| compound | space group | method | ΔHf [eV atom⁻¹] |
|---|---|---|---|
| La3CuO5 | P-1 | r2SCAN | -3.13 |